Task: estimate the r2SCAN result for La17Al4Ge9N33 [F-43m].
Answer: bulk modulus 136 GPa

Task: estimate the r2SCAN result for Fe9Ga2Ge3Te8 [P-6m2].
Answer: bulk modulus 33 GPa

Task: estimate the optB88-vdW result for rock-salt tin telluride.
Answer: bulk modulus 42 GPa
In the lab, SnTe (Fm-3m) shows a bulk modulus of 42 GPa (rock-salt).

Task: estimate the PET-MAD-S 1.6 (machine-learned potential) result for Hg2Zn4SSe5 [Cm].
Answer: bulk modulus 57 GPa

Q: What does vdW-DF-cx give for the Zr-Al compound Zr3Al [Pm-3m]?
A: The bulk modulus is 106 GPa.

Q: What does r2SCAN give for the Ta-Mn-Fe compound Ta3Mn2Fe [P4/mmm]?
A: The bulk modulus is 241 GPa.

Task: estimate the r2SCAN result for the iron gallium silicide Fe3GaSi2 [P6/mmm].
Answer: bulk modulus 150 GPa

Task: estimate the r2SCAN result for Ga2O3 [R-3].
Answer: bulk modulus 190 GPa
Experiment gives Ga2O3 (β, C2/m) a bulk modulus of 202 GPa.